Calculated properties

NaY2F7 (R-3m) by r2SCAN+U, at the ground state's structure -> estimated energy of the trivalent cerium 5d state below the bottom of the conduction band 1.46 eV
Li11Sr4Ca4CuP4N16 (P1) by r2SCAN+U, at the ground state's structure -> estimated energy of the trivalent cerium 5d state below the bottom of the conduction band 0.77 eV
Sr3YScO6 (R-3c) by PBEsol, at the ground state's structure -> estimated energy of the trivalent cerium 5d state below the bottom of the conduction band 0.74 eV
Sr2LaAlO5 (Pbcm) by PBEsol, at the ground state's structure -> estimated energy of the trivalent cerium 5d state below the bottom of the conduction band 0.58 eV
Cs2NaLaH6 (Fm-3m) by PBEsol, at the ground state's structure -> estimated energy of the trivalent cerium 5d state below the bottom of the conduction band 0.51 eV
LiBaMgGaSiN4 (P42) by r2SCAN+U, at the ground state's structure -> estimated energy of the trivalent cerium 5d state below the bottom of the conduction band 0.93 eV
YOF (P21/c) by PBEsol, at the ground state's structure -> estimated energy of the trivalent cerium 5d state below the bottom of the conduction band 0.63 eV